| Compound | Symmetry | Case | Theory | Remark | Result |
|---|---|---|---|---|---|
| HfSiO4 | I41/amd | La on Hf's site next to Si on Hf's site | PBE0 | the host may rearrange around La_Hf–Si_Hf(+1) | (+1/+2) level relative to the valence band maximum 0.51 eV; (0/+1) level relative to the valence band maximum 1.15 eV |
| ordered Hf0.5Zr0.5O2 | Pc, No. 7 | Ta–F complex (Ta(Hf)–F(O)), ordered alloy structure | HSE06 | - | (+1/+2) level relative to the valence band maximum 4.43 eV; (+1/+2) level's depth below the conduction band minimum 1.15 eV; (−2/+1) level relative to the valence band maximum 4.89 eV; (−2/+1) level's depth below the conduction band minimum 0.70 eV |